La2Pd4Ga3Bi in P-4m2 was studied in r2SCAN meta-GGA, where its Bi 6p PDOS at EF (states/eV/Bi atom) equals 0.33.
Within r2SCAN meta-GGA, Au3Ga2 in Pnma is found to have an Au 5d PDOS at EF (states/eV/Au atom) of 0.069, a Ga 4s PDOS at EF (states/eV/Ga atom) of 0.095 and a Ga 4p PDOS at EF (states/eV/Ga atom) of 0.30.
Ir3Zr5Y2 in Cmc2_1 was studied in r2SCAN meta-GGA, where its Y 4d PDOS at EF (states/eV/Y atom) equals 1.00, its Zr 4d PDOS at EF (states/eV/Zr atom) equals 1.00 and its Ir 5d PDOS at EF (states/eV/Ir atom) equals 0.28.
ScCuGa in P63/mmc was studied in r2SCAN meta-GGA, where its Sc 3d PDOS at EF (states/eV/Sc atom) equals 0.72, its Cu 3d PDOS at EF (states/eV/Cu atom) equals 0.13, its Ga 4s PDOS at EF (states/eV/Ga atom) equals 0.010 and its Ga 4p PDOS at EF (states/eV/Ga atom) equals 0.39.
Within r2SCAN meta-GGA, Pd3Sc5 in P6_3/mcm is found to have a Sc 3d PDOS at EF (states/eV/Sc atom) of 0.99 and a Pd 4d PDOS at EF (states/eV/Pd atom) of 0.12.
Within r2SCAN meta-GGA, CuCoY2Ge4 in Amm2 is found to have an Y 4d PDOS at EF (states/eV/Y atom) of 0.40, a Co 3d PDOS at EF (states/eV/Co atom) of 0.72, a Cu 3d PDOS at EF (states/eV/Cu atom) of 0.11, a Ge 4s PDOS at EF (states/eV/Ge atom) of 0.045 and a Ge 4p PDOS at EF (states/eV/Ge atom) of 0.22.
Within r²SCAN+rVV10, Y6SbTe3Se2 in C2/m is found to have an Y 4d PDOS at EF (states/eV/Y atom) of 0.73, a Sb 5s PDOS at EF (states/eV/Sb atom) of 0.007, a Sb 5p PDOS at EF (states/eV/Sb atom) of 0.089, a Te 5s PDOS at EF (states/eV/Te atom) of 0.005, a Te 5p PDOS at EF (states/eV/Te atom) of 0.080 and a Se 4p PDOS at EF (states/eV/Se atom) of 0.038.
Cu2Ni9Mn in P4/mmm was studied in r2SCAN meta-GGA, where its Mn 3d PDOS at EF (states/eV/Mn atom) equals 0.24, its Ni 3d PDOS at EF (states/eV/Ni atom) equals 0.70 and its Cu 3d PDOS at EF (states/eV/Cu atom) equals 0.22.
Within r2SCAN meta-GGA, ZnSbF6 in R-3 is found to have a Zn 3d PDOS at EF (states/eV/Zn atom) of 0.029, a Sb 5s PDOS at EF (states/eV/Sb atom) of 1.13, a Sb 5p PDOS at EF (states/eV/Sb atom) of 0.010 and a F 2p PDOS at EF (states/eV/F atom) of 0.18.
Within r2SCAN meta-GGA, ordered Ba0.2Ca0.8Pd in P4/mmm is found to have a Ba 5d PDOS at EF (states/eV/Ba atom) of 0.29, a Ca 3d PDOS at EF (states/eV/Ca atom) of 0.23 and a Pd 4d PDOS at EF (states/eV/Pd atom) of 0.11.
Within r2SCAN meta-GGA, Pt2Zr2Hf3 in C2/m is found to have a Hf 5d PDOS at EF (states/eV/Hf atom) of 0.68, a Zr 4d PDOS at EF (states/eV/Zr atom) of 1.05 and a Pt 5d PDOS at EF (states/eV/Pt atom) of 0.17.
Within r2SCAN meta-GGA, CaAsO3 in Cmcm is found to have a Ca 3d PDOS at EF (states/eV/Ca atom) of 0.007, an As 4s PDOS at EF (states/eV/As atom) of 0.071, an As 4p PDOS at EF (states/eV/As atom) of 0.075 and an O 2p PDOS at EF (states/eV/O atom) of 0.041.
AuSb3Se3 in P2_1/m was studied in r²SCAN+rVV10, where its Au 5d PDOS at EF (states/eV/Au atom) equals 0.10, its Sb 5s PDOS at EF (states/eV/Sb atom) equals 0.061, its Sb 5p PDOS at EF (states/eV/Sb atom) equals 0.36 and its Se 4p PDOS at EF (states/eV/Se atom) equals 0.21.
CaSbTe2F in P4/nmm was studied in r²SCAN+rVV10, where its Ca 3d PDOS at EF (states/eV/Ca atom) equals 0.004, its Sb 5s PDOS at EF (states/eV/Sb atom) equals 0.008, its Sb 5p PDOS at EF (states/eV/Sb atom) equals 0.035, its Te 5s PDOS at EF (states/eV/Te atom) equals 0.001, its Te 5p PDOS at EF (states/eV/Te atom) equals 0.021 and its F 2p PDOS at EF (states/eV/F atom) equals 0.00.
Ga6AuY in P4/mmm was studied in r2SCAN meta-GGA, where its Y 4d PDOS at EF (states/eV/Y atom) equals 0.28, its Au 5d PDOS at EF (states/eV/Au atom) equals 0.045, its Ga 4s PDOS at EF (states/eV/Ga atom) equals 0.057 and its Ga 4p PDOS at EF (states/eV/Ga atom) equals 0.13.
IrRhLaSb2 in P4/nmm was studied in r2SCAN meta-GGA, where its La 5d PDOS at EF (states/eV/La atom) equals 0.72, its La 4f PDOS at EF (states/eV/La atom) equals 0.12, its Rh 4d PDOS at EF (states/eV/Rh atom) equals 0.82, its Ir 5d PDOS at EF (states/eV/Ir atom) equals 0.36, its Sb 5s PDOS at EF (states/eV/Sb atom) equals 0.044 and its Sb 5p PDOS at EF (states/eV/Sb atom) equals 0.32.
Ni5TiSb in P4/mmm was studied in r2SCAN meta-GGA, where its Ti 3d PDOS at EF (states/eV/Ti atom) equals 0.55, its Ni 3d PDOS at EF (states/eV/Ni atom) equals 0.52, its Sb 5s PDOS at EF (states/eV/Sb atom) equals 0.093 and its Sb 5p PDOS at EF (states/eV/Sb atom) equals 0.34.
Nb3Sr2KO9 in P-3m1 was studied in r2SCAN meta-GGA, where its Sr 4d PDOS at EF (states/eV/Sr atom) equals 0.031, its Nb 4d PDOS at EF (states/eV/Nb atom) equals 0.86 and its O 2p PDOS at EF (states/eV/O atom) equals 0.042.
Cu3Pt4 in C2/m was studied in r2SCAN meta-GGA, where its Pt 5d PDOS at EF (states/eV/Pt atom) equals 0.78 and its Cu 3d PDOS at EF (states/eV/Cu atom) equals 0.25.
GaY3S in Cmcm was studied in r²SCAN+rVV10, where its Y 4d PDOS at EF (states/eV/Y atom) equals 0.75, its Ga 4s PDOS at EF (states/eV/Ga atom) equals 0.022, its Ga 4p PDOS at EF (states/eV/Ga atom) equals 0.28 and its S 3p PDOS at EF (states/eV/S atom) equals 0.029.
Within r2SCAN meta-GGA, NpCdRb2O6 in Fm-3m is found to have a Cd 4d PDOS at EF (states/eV/Cd atom) of 0.10, a Np 6d PDOS at EF (states/eV/Np atom) of 0.007, a Np 5f PDOS at EF (states/eV/Np atom) of 0.46 and an O 2p PDOS at EF (states/eV/O atom) of 0.61.
Within r2SCAN meta-GGA, Ga3Rh2Mg2 in C2/m is found to have a Rh 4d PDOS at EF (states/eV/Rh atom) of 0.37, a Ga 4s PDOS at EF (states/eV/Ga atom) of 0.051 and a Ga 4p PDOS at EF (states/eV/Ga atom) of 0.33.
OsCs2P2 in Ibam was studied in r²SCAN+rVV10, where its Os 5d PDOS at EF (states/eV/Os atom) equals 0.98 and its P 3p PDOS at EF (states/eV/P atom) equals 0.65.
Within r2SCAN meta-GGA, Ru6TaY5 in Immm is found to have an Y 4d PDOS at EF (states/eV/Y atom) of 0.33, a Ta 5d PDOS at EF (states/eV/Ta atom) of 0.45 and a Ru 4d PDOS at EF (states/eV/Ru atom) of 0.42.